Computed values

PbTcBr₆ (C2/m) by r2SCAN+rVV10 => theoretical minimum direct energy gap 1.65 eV, theoretical Eg^SOC 1.51 eV
In₂GeS (I4̄2d) by HSE => theoretical minimum direct energy gap 0.62 eV, theoretical Eg^SOC 0.60 eV
Sc6C2I11 (P-1) by r2SCAN+rVV10 => theoretical minimum direct energy gap 0.72 eV, theoretical Eg^SOC 0.72 eV
ordered Tl₂Ge₀.₅Si₀.₅S₃ (P1) by HSE => theoretical minimum direct energy gap 2.59 eV, theoretical Eg^SOC 2.28 eV, theoretical minimum direct band gap with spin-orbit coupling 2.42 eV